Compound, Space group, Case, Method, Defect formation energy of the +2 charge state for EF at the valence band edge [eV], Defect formation energy of the 0 charge state for EF at the valence band edge [eV], Defect formation energy of the -1 charge state for EF at the valence band edge [eV], Defect formation energy of the -2 charge state for EF at the valence band edge [eV]
AsS2, #4, "Se substitutional on S (Se_S), under growth conditions most conducive to the defect, on the 2a site at (0.4, 0.82, 0.25)", r²SCAN+rVV10 with HSE06 band edges, 0.37, 0.04, 2.01, 3.68